r2SCAN run on Cu4O4Sc2Se3TeY2 in No. 107 finished: volume of the unit cell (Z = 2) = 517.4 Å³
r2SCAN run on BiCaNaO3 in No. 15 finished: volume of the unit cell = 343.9 Å³, number of formula units Z = 4
PBEsol run on HgSnSr in No. 186 finished: volume of the unit cell (6 atoms) = 167.6 Å³, volume per atom = 27.93 Å³
r2SCAN+rVV10 run on ClH5Rb6 in No. 12 finished: volume of the unit cell (Z = 2) = 675.8 Å³, volume per atom = 28.16 Å³
r2SCAN run on Al6As3N2P in No. 157 finished: volume of the unit cell = 209.9 Å³, number of atoms in the cell = 12, volume per atom = 17.49 Å³
r2SCAN run on Hg6Th in No. 123 finished: volume of the unit cell (7 atoms) = 180.4 Å³
r2SCAN run on Cu4Si in No. 121 finished: volume of the unit cell (10 atoms) = 131.2 Å³
GAM run on Sc2NS in R-3m finished: volume of the unit cell (hexagonal axes, 12 atoms) = 176.3 Å³
PBEsol run on rock-salt vanadium carbide finished: volume of the unit cell (Z = 4) = 70.50 Å³
rev-vdW-DF2 run on GeO6Pd2 in No. 12 finished: volume of the unit cell (Z = 2) = 207.4 Å³
PBE run on Li2Mg2O5Sr2 in No. 164 finished: volume of the unit cell (Z = 1) = 132.6 Å³
r2SCAN run on N2ZnZr in No. 33 finished: volume of the unit cell = 216.8 Å³, number of formula units Z = 4